DFT results

tetragonal Mn5B2P in I4/mcm was studied in r²SCAN, where its net magnetic moment equals 10.52 μB per formula unit.

Within r²SCAN, tetragonal Be4TlAs3 in P4/mmm is found to have a magnetic moment of 0.00 μB/formula unit.